Simulation summary

Task: estimate the r²SCAN+rVV10 result for Mn2TeSe3 (#6).
Answer: resistivity times mean free path along worst axis 30.5 ×10⁻¹⁶ Ω m² and spin polarisation of current 72 %

Q: What does HSE06 give for SrCaMgP2 (#36)?
A: The calculated band gap is 1.76 eV.

Task: estimate the r2SCAN result for Cl substituting for S (site 2 of 4) in SnBi4S7 (P-3m1) (1 in 21) (remark: doubtful: it includes the strain energy of another functional's geometry).
Answer: substitution energy -0.20 eV

Q: What does r2SCAN give for Sc6Rh5Pt (#65)?
A: The elastic constant (C11) is 219 GPa, the elastic constant (C12) is 103 GPa, the elastic constant (C13) is 128 GPa, the elastic constant (C22) is 220 GPa, the elastic constant (C23) is 127 GPa and the elastic constant (C33) is 199 GPa.

Task: estimate the r2SCAN result for a random solid solution of Cu2MgSiSe3.583S0.417 (#31).
Answer: mean nearest neighbour distances (Cu–Se) 2.42 Å, mean nearest neighbour distances (Cu–S) 2.29 Å, mean nearest neighbour distances (Mg–Se) 2.59 Å, mean nearest neighbour distances (Mg–S) 2.49 Å, mean nearest neighbour distances (Si–Se) 2.30 Å and mean nearest neighbour distances (Si–S) 2.16 Å

Q: What does r2SCAN give for Ca5Ni2Sb (I4/mcm)?
A: The states at the Fermi level per eV per atom of its element (Ca 3d) is 0.31, the states at the Fermi level per eV per atom of its element (Ni 3d) is 0.33, the states at the Fermi level per eV per atom of its element (Sb 5s) is 0.013 and the states at the Fermi level per eV per atom of its element (Sb 5p) is 0.32.

Q: What does r2SCAN give for cubic K2NaYF6 (remark: has imaginary modes; without LO-TO splitting)?
A: The highest zone-center phonon frequency is 519 cm⁻¹.

Task: estimate the r²SCAN+rVV10 result for AlP (110)/CuAlS2 (110), coincidence cell 2 (remark: not checked against measurements).
Answer: valence offset (film less substrate) -0.18 eV and conduction offset (film less substrate) -0.54 eV